{"formula": "FeB-type NiY", "xc": "SevenNet-0 (machine-learned potential)", "unit cell volume [Å³]": 161.9, "number of formula units Z": 4}
{"formula": "titanium silicide (Ti₅Si)", "sg": "Cmmm", "xc": "r²SCAN+D3(BJ)-ATM+SOC", "unit cell volume [Å³]": 190.8, "number of atoms in the cell": 12}
{"formula": "half-Heusler PtYSb", "xc": "r²SCAN", "unit cell volume (12 atoms) [Å³]": 285.5}
{"formula": "scheelite-type TcAgO₄", "xc": "r²SCAN+rVV10", "unit cell volume (Z = 4) [Å³]": 314.9}
{"formula": "Y-Sc-Al compound YSc₂Al₉", "sg": "P6₃/mmc", "xc": "r²SCAN", "unit cell volume (Z = 2) [Å³]": 426.5}
{"formula": "calcium copper zinc antimonide (Ca₂CuZn₂Sb₃)", "sg": "P6₃/mmc", "xc": "r²SCAN+rVV10", "unit cell volume (16 atoms) [Å³]": 388.5, "volume per atom [Å³]": 24.28}
{"formula": "cesium rubidium tin iodide (Cs₂RbSn₃I₉)", "sg": "P3̄m1", "xc": "PET-OMAD-S (machine-learned potential)", "unit cell volume (15 atoms) [Å³]": 689.2, "volume per atom [Å³]": 45.95}
{"formula": "Hf-Nb-Mo compound HfNb₄Mo₅", "sg": "P4/mmm", "xc": "r²SCAN", "unit cell volume [Å³]": 169.5, "number of atoms in the cell": 10, "volume per atom [Å³]": 16.95}
{"formula": "Al₃N₂As", "sg": "I4̄m2", "xc": "HSE", "unit cell volume [Å³]": 163.3, "number of formula units Z": 2, "volume per atom [Å³]": 13.61}
{"formula": "AgV2TiF11", "sg": "C2/m", "xc": "PBE+U", "unit cell volume [Å³]": 416.4, "number of formula units Z": 2, "volume per atom [Å³]": 13.88}
{"formula": "magnesium oxide (MgO)", "sg": "P4₂/mnm", "xc": "r²SCAN+D3(BJ)-ATM", "unit cell volume (Z = 4) [Å³]": 97.85}
{"formula": "NaHCl₂", "sg": "R3̄m", "xc": "r²SCAN+rVV10", "unit cell volume (hexagonal axes, 12 atoms) [Å³]": 265.6, "volume per atom [Å³]": 22.13}